With r2SCAN+rVV10, we obtain for inverse perovskite Sr$_{3}$GeO (space group Pnma, orthorhombic) a compression modulus of 51 GPa. Calculations on MgIrO4 (space group P21/c) with DFT-r2SCAN yield a compression modulus of 167 GPa. With DFT-r2SCAN, we obtain for NiCu$_{2}$ (space group C2/m, monoclinic) a compression modulus of 181 GPa. With SevenNet-0 (machine-learned potential), we obtain for In$_{2}$Al$_{7}$ (space group P$\bar{3}$1m, trigonal) a compression modulus of 53 GPa. With r2SCAN+rVV10, we obtain for InSiSe3 (space group P-31m) a compression modulus of 33 GPa. Calculations on GaAl$_{4}$As$_{4}$Sb (space group I$\bar{4}$m2, tetragonal) with DFT-r2SCAN yield a compression modulus of 70 GPa. Calculations on Mg$_{2}$Au$_{3}$Ga (space group P$\bar{3}$m1, trigonal) with DFT-r2SCAN yield a compression modulus of 97 GPa. With DFT-r2SCAN, we obtain for YMgCo$_{2}$Ge$_{2}$ (space group P$\bar{3}$m1, trigonal) a compression modulus of 104 GPa. With DFT-PBEsol, we obtain for Sc$_{2}$CuSn (space group P4/mmm, tetragonal) a compression modulus of 86 GPa. With r2SCAN+rVV10, we obtain for C$_{8}$H$_{16}$Cu$_{4}$I$_{4}$S$_{4}$ (space group P4/n, tetragonal) a compression modulus of 15 GPa. With DFT-r2SCAN, we obtain for Hf4CdZn (space group Cmmm) a compression modulus of 113 GPa. With DFT-r2SCAN, we obtain for Ce$_{3}$Ru$_{4}$Al$_{12}$ (space group P6$_{3}$/mmc, hexagonal) a compression modulus of 121 GPa. Calculations on HfZr5N8 (space group P21/m) with DFT-r2SCAN yield a compression modulus of 209 GPa. With DFT-r2SCAN, we obtain for Sr$_{3}$SiO (space group Pnma, orthorhombic) a compression modulus of 50 GPa. With MACE-MPA-0 (machine-learned potential), we obtain for NiRhCo$_{8}$Pt (space group Cm, monoclinic) a compression modulus of 212 GPa. With DFT-r2SCAN, we obtain for ZnGeO$_{3}$ (space group Pnma, orthorhombic) a compression modulus of 233 GPa. Calculations on W$_{2}$CoPt$_{2}$Ni (space group P4mm, tetragonal) with MACE-MPA-0 (machine-learned potential) yield a compression modulus of 278 GPa. With PET-OMAD-S (machine-learned potential), we obtain for Y$_{6}$Zn$_{4}$InGa (space group C2/m, monoclinic) a compression modulus of 61 GPa. When AgInSe2 (chalcopyrite, I-42d) is measured, the bulk modulus is 42 GPa. With r2SCAN+rVV10, we obtain for orthorhombic AgInSe$_{2}$ a compression modulus of 53 GPa. Calculations on LaY$_{5}$Sb$_{4}$As$_{2}$ (space group P1, triclinic) with PET-OMAD-S (machine-learned potential) yield a compression modulus of 64 GPa. Calculations on MnAs$_{4}$ (space group C2/m, monoclinic) with DFT-r2SCAN yield a compression modulus of 38 GPa. With DFT-r2SCAN, we obtain for Hf2TiN3 (space group I4/mmm) a compression modulus of 276 GPa. With DFT-r2SCAN, we obtain for Zr$_{5}$MnSb$_{2}$ (space group I4/mcm, tetragonal) a compression modulus of 112 GPa. With r2SCAN+rVV10, we obtain for SrCuAlTe$_{3}$ (space group P2$_{1}$/m, monoclinic) a compression modulus of 44 GPa.